cesium tungstate (Cs₂WO₄) (space group R3m, no. 160)
functional: r²SCAN
conventional cell volume (hexagonal axes, 21 atoms): 628.1 Å³

TlAlO2 (space group Fd-3m)
functional: PBEsol
volume of the unit cell: 512.3 Å³
number of atoms in the cell: 32

WMoRuRh (space group Pmmm)
functional: r²SCAN
unit cell volume: 58.40 Å³
number of atoms in the cell: 4

G-phase Al₁₆Ni₇Ti₆
functional: r²SCAN
unit cell volume: 1616 Å³
number of atoms in the cell: 116

TiGeSe4 (space group Cmc21)
functional: r²SCAN+rVV10
volume of the unit cell (Z = 4): 549.6 Å³

CuAgS (space group C2/m)
functional: rVV10
volume of the conventional unit cell (12 atoms): 206.7 Å³

Ni₂PtWGe₂ (space group P4mm, no. 99)
functional: PBEsol
unit cell volume: 80.71 Å³
number of atoms in the cell: 6

CuC₆ (space group P6/mmm, no. 191)
functional: r²SCAN
unit cell volume (7 atoms): 63.49 Å³

Os₂Sr₃LiO₉ (space group P3̄m1, no. 164)
functional: r²SCAN
volume of the unit cell: 182.7 Å³
number of atoms in the cell: 15

BeCu3Te4 (space group P-43m)
functional: r²SCAN+D3(BJ)
cell volume: 190.6 Å³
number of atoms in the cell: 8
volume per atom: 23.83 Å³

GaB2NAs2 (space group P3m1)
functional: N12
unit-cell volume (Z = 1): 77.18 Å³

Zn₆PrLaSi₄ (space group P6/mmm, no. 191)
functional: PBEsol
unit cell volume (12 atoms): 207.2 Å³

IrAu₃OF₄ (space group P3̄, no. 147)
functional: r²SCAN
unit cell volume: 803.0 Å³
number of formula units Z: 6

Al₂ScSi₂ (space group P3̄m1, no. 164)
functional: PBEsol
conventional cell volume: 90.55 Å³
number of formula units Z: 1
volume per atom: 18.11 Å³

beta-molybdenum trioxide (space group P2₁/c, no. 14)
functional: HSE06
unit cell volume (Z = 4): 220.3 Å³
volume per atom: 13.77 Å³

MnP-type chromium phosphide (space group Pnma, no. 62)
functional: SevenNet-l3i5 (machine-learned potential)
unit cell volume (8 atoms): 97.10 Å³
volume per atom: 12.14 Å³

CuFeS2 (space group P-4m2)
functional: r²SCAN
remark: doubtful
cell volume V: 65.10 Å³
number of atoms in the cell: 4
volume per atom: 16.28 Å³

BaCu2SnSe4 (space group Ama2)
functional: r²SCAN+rVV10
cell volume V (32 atoms): 835.5 Å³

Mg3ZnSeTe3 (space group R3m)
functional: PET-MAD-S 1.6 (machine-learned potential)
conventional cell volume (hexagonal axes): 732.0 Å³
number of formula units Z: 3

TaPbNO₂ (space group P4mm, no. 99)
functional: HISS+SOC
cell volume V: 67.63 Å³
number of atoms in the cell: 5
volume per atom: 13.53 Å³

Ti₄Pb₂O₉Cl₂ (space group C2/m, no. 12)
functional: SevenNet-0 (machine-learned potential)
cell volume V: 549.9 Å³
number of atoms in the cell: 34
volume per atom: 16.17 Å³

SnCuPd₂ (space group P4/mmm, no. 123)
functional: r²SCAN+SOC
volume of the conventional unit cell: 61.39 Å³
number of atoms in the cell: 4

K2LiNbO4 (space group C2/m)
functional: r²SCAN
cell volume V (32 atoms): 538.9 Å³

AgTeBr4 (space group Cccm)
functional: r²SCAN+rVV10
unit cell volume (24 atoms): 733.4 Å³

Al₃V₂ (space group C2/m, no. 12)
functional: r²SCAN
unit cell volume (Z = 2): 143.4 Å³

PtIrP₄ (space group Pbca, no. 61)
functional: r²SCAN
cell volume V: 738.7 Å³
number of atoms in the cell: 48

Cu₅Co₄ (space group I4/mmm, no. 139)
functional: EAM (force field)
conventional cell volume (18 atoms): 206.6 Å³
volume per atom: 11.48 Å³

Cu₂Pd₃Sb (space group Cmmm, no. 65)
functional: PET-MAD-S 1.6 (machine-learned potential)
conventional cell volume: 178.5 Å³
number of formula units Z: 2
volume per atom: 14.87 Å³

GaMn₅ (space group Cmmm, no. 65)
functional: r²SCAN
unit-cell volume: 176.3 Å³
number of atoms in the cell: 12
volume per atom: 14.69 Å³

TaZrBa₂O₆ (space group P4/mmm, no. 123)
functional: r²SCAN+D3(BJ)
unit cell volume (10 atoms): 141.7 Å³

Pb4S3Se (space group R-3m)
functional: PBEsol
cell volume (hexagonal axes): 632.3 Å³
number of atoms in the cell: 24

PtPbZrS₆ (space group P3m1, no. 156)
functional: r²SCAN+rVV10+SOC
unit cell volume: 196.4 Å³
number of formula units Z: 1